LaYO4 (P1, No. 1) by PET-OMAD-S+D3(BJ) (machine-learned potential) → cell volume 167.3 Å³, number of atoms in the cell 12
NaLaCrO4 (P4/nmm) by PBE+U → cell volume 183.3 Å³, number of atoms in the cell 14
MgSb2O6 (P-421m, No. 113) by r2SCAN meta-GGA → cell volume (18 atoms) 207.2 Å³, volume per atom 11.51 Å³
CoMn (Pm-3m, No. 221) by HSE06 hybrid DFT (remark: doubtful) → cell volume (Z = 1) 28.10 Å³
HgF (I4/mmm, No. 139) by B3LYP → cell volume 168.2 Å³, number of atoms in the cell 8
In3GaSb4Se4Te8 (Pm, No. 6) by rev-vdW-DF2 → cell volume (20 atoms) 591.5 Å³, volume per atom 29.58 Å³
BaCu(CO3)2 (P-1, No. 2) by r2SCAN meta-GGA → cell volume (Z = 1) 131.9 Å³
Mg3Mo2O7 (Cc, No. 9) by r2SCAN+U → cell volume 518.4 Å³, number of formula units Z 4, volume per atom 10.80 Å³